Computed values

Formula  Space group  Method  Result
Sn$_{3}$SiO$_{8}$  Cmmm  LAK  volume of the unit cell 264.8 Å³; number of formula units Z 2; volume per atom 11.03 Å³
NaLi$_{2}$Cl$_{3}$  Cmc2$_{1}$  DFT-PBEsol  cell volume V (24 atoms) 539.0 Å³
CdI2-type TiCl$_{2}$  -  hybrid DFT (HSE06)  unit cell volume 80.19 Å³; number of atoms in the cell 3; volume per atom 26.73 Å³
triclinic NiCaP₂O₇  #2  PBE+U  unit cell volume (22 atoms) 258.7 Å³; volume per atom 11.76 Å³
BaSrLaTaO$_{6}$  Cm  MS0  unit cell volume (20 atoms) 313.5 Å³
Cs$_{2}$Rb$_{2}$BeP$_{2}$  R$\bar{3}$m  DFT-PBEsol  volume of the unit cell (hexagonal axes, 21 atoms) 777.1 Å³
AgCuS  Cmcm  DFT (LDA)  unit-cell volume (12 atoms) 205.8 Å³
HoMnO$_{3}$  P6$_{3}$cm  DFT (LDA)  cell volume V 345.6 Å³; number of atoms in the cell 30